First-principles data

| Formula | Symmetry | Functional | Remark | Result |
|---|---|---|---|---|
| CoSO4 | Cmcm | PBEsol+U | other calculations of this phase find no net moment | total spin moment 3.0 μB per formula unit |
| monoclinic Bi$_{7}$Cu$_{8}$AuP$_{16}$Se$_{48}$ | C2 | HSE06+D3 | - | net moment per formula unit 0.00 μB |
| Na2TiMn3O8 | Cc | r2SCAN | another spin order may be lower | total spin moment 11.00 μB per formula unit |
| monoclinic Ni$_{2}$Fe$_{3}$ | C2/m | AM05 | - | net moment per formula unit 8.79 μB |
| orthorhombic PtZr$_{3}$B$_{3}$ | Cmmm | r2SCAN | - | total magnetic moment per formula unit 0.00 μB |
| Zn2InAsSe2 | Pmn21 | r2SCAN+rVV10 | - | total spin moment 0.00 μB per formula unit |
| PuF4 | P-421c | HSE06 | - | total magnetic moment 4.0 μB per formula unit |
| DyRuSi2 | Cmcm | PBEsol | 4f moments left out | magnetic moment per formula unit 0.00 μB |
| orthorhombic ReMoB | Fmmm | r2SCAN | - | net moment per formula unit 0.00 μB |
| tetragonal Zn$_{3}$Ni$_{4}$Fe | P4/mmm | r2SCAN | the magnetic order is undecided | total spin moment 0.00 μB per formula unit |
| monoclinic HgCu$_{2}$SiTeS$_{3}$ | Cm | HSE06 | - | magnetic moment 0.00 μB per formula unit |
| tetragonal AgCoHf$_{4}$ | P4/mmm | r2SCAN | other calculations of this phase find no net moment | net moment 1.05 μB/formula unit |
| orthorhombic PtCa$_{3}$N | Cmcm | r2SCAN+rVV10 | - | net moment 0.00 μB/formula unit |
| trigonal Be$_{2}$TiC$_{2}$ | P-3m1 | r2SCAN+rVV10 | - | magnetic moment 0.00 μB per formula unit |
| Na3Ge3Mo2O12 | Ia-3d | r2SCAN | - | total spin moment 3.0 μB per formula unit |
| triclinic MoSc$_{2}$N | P-1 | r2SCAN | - | magnetic moment per formula unit 0.00 μB |
| C14 Laves phase Fe$_{2}$Ta | - | HSE06 | - | total spin moment per formula unit 4.88 μB |
| CoSeO₄F | C2/c | PBE+U | - | magnetic moment 0.00 μB/formula unit |
| trigonal CoTeCl | P3m1 | r2SCAN+rVV10 | - | net moment 0.00 μB/formula unit |
| orthorhombic Hf$_{2}$GeN$_{4}$ | Pbam | r2SCAN | - | magnetic moment 0.00 μB/formula unit |
| trigonal ZnLuLiP$_{2}$ | P3m1 | HSE06 | - | net magnetic moment per f.u. 0.00 μ_B |
| KFe(SeO3)2 | P-3m1 | r2SCAN+U | - | magnetic moment per formula unit 0.00 μB |
| monoclinic WCl$_{4}$ | C2/m | PBE+D3 | - | net moment per formula unit 0.00 μB |
| monoclinic Sn$_{2}$VTiS$_{8}$ | P2/m | LDA | another spin order may be lower | magnetic moment 0.66 μB per formula unit |
| La3Fe2Mo2O12 | P1 | r2SCAN | the magnetic order is undecided | net magnetic moment 7.00 μB/formula unit |
| orthorhombic Mo$_{2}$Sr$_{2}$O$_{5}$ | Cmcm | r2SCAN | - | total magnetic moment 0.00 μB per formula unit |
| corundum V$_{2}$O$_{3}$ | - | PBE | other calculations of this phase find no net moment | magnetic moment 2.26 μB per formula unit |
| BaFe2N2O8 | P1 | r2SCAN | another spin order may be lower | net magnetic moment 8.00 μB per formula unit |
| A15 AlNb$_{3}$ | - | r2SCAN | - | magnetic moment 0.00 μB per formula unit |
| LiGaS2 | Pna21 | r2SCAN | - | net magnetic moment 0.00 μB per formula unit |
| Mg3RuP2 | Pn-3m | PBE | - | magnetic moment 0.00 μB/formula unit |
| rhombohedral VNiSc$_{2}$O$_{6}$ | R3 | vdW-DF-cx+U | another spin order may be lower | magnetic moment 3.0 μB/formula unit |